DFT results

* orthorhombic BaMgAg (space group Pnma): r²SCAN wavelength of the dip in reflectivity 460 nm, reflectance R(λ_dip) 52 %
* monoclinic Na4CrSbO6 (space group C2): r²SCAN+U calculated density 4.46 g/cm³, energy above the lowest-energy combination of other phases -4 meV atom⁻¹
* monoclinic AgSe2O5 (space group C2/c): r²SCAN+rVV10 average on-site force constant of Ag 193 N/m, average on-site force constant of Se 490 N/m, average on-site force constant of O 216 N/m
* monoclinic ScVO2(SeO3)2 (space group P2_1/c), vanadium self-interstitial: r²SCAN with HSE06 band edges ZPL (h⁺ capture at q = +1) 2.53 eV, Franck–Condon shift for hole capture at charge +1 1.98 eV
* orthorhombic La2IrNi2 (space group Immm): r²SCAN+rVV10 DOS near EF (about ±0.2 eV) 0.836 states/eV per atom
* orthorhombic C12H10Br2CdN4S4 (space group P2_12_12): HSE06 calculated minimum direct band gap 3.52 eV, calculated Eg (with SOC) 3.34 eV
* orthorhombic Ni5Ru (space group Cmmm): r²SCAN bare conduction-electron plasma energy Ep 5.14 eV, minimum Drude plasma frequency over polarization directions 4.84 eV, plasmonic quality factor −ε1/ε2 at 633 nm 0.47, opaque-surface solar absorptance α_sol 29 %, light transmittance τv of a 10 nm layer 15 %, hyperbolic spectral bandwidth Δ(ħω) 0.00 eV
* tetragonal Sr2Pt3Ga4Sn (space group P-4m2): r²SCAN plasma energy 4.71 eV, root-mean-square Fermi velocity 6.18 ×10⁵ m/s, product of resistivity and mean free path 14.1 ×10⁻¹⁶ Ω m², lowest Drude plasma frequency 2.65 eV, maximum Drude plasma frequency 5.45 eV, ρ × λ (best axis) 10.5 ×10⁻¹⁶ Ω m²
* cubic MgNi3O4 (space group Pm-3m): r²SCAN largest atomic magnetic moment 1.57 Bohr magnetons, magnetization 0.00 T, FM stabilisation energy against the most favourable competing order -183 meV per magnetic atom
* Co2Be (space group Pnma), (012) surface: r²SCAN surface energy 2.43 J/m^2
* rhombohedral Zn3BeS4 (space group R3m): TASK calculated TASK band gap indirectness (E_dir − Eg) 0.00 eV
* rhombohedral K2Sn(NH2)6 (space group R-3), nitrogen vacancy, chemical potentials set by the host's decomposition products: r²SCAN with HSE06 band edges (remark: further charges may be stable) defect formation energy of the +1 charge state for EF at the valence band edge -1.33 eV, defect formation energy of the -1 charge state for EF at the valence band edge 5.18 eV